{"compound": "HgCd3S4", "space_group": "P-43m", "method": "r2SCAN+rVV10", "unit cell volume (8 atoms) [Å³]": 201.2, "volume per atom [Å³]": 25.15}
{"compound": "Re3ON", "space_group": "P-3m1", "method": "DFT (r2SCAN)", "volume of the conventional unit cell (Z = 4) [Å³]": 237.0}